When GeTa3C3Sn in Amm2 is calculated with PET-OMat-S (machine-learned potential) (remark: without LO-TO splitting), the highest-frequency Γ mode without LO–TO splitting is 617 1/cm.

When tetragonal Na$_{3}$O$_{4}$P is calculated with r2SCAN (remark: without LO-TO splitting), the highest-frequency Γ mode without LO–TO splitting is 1099 1/cm.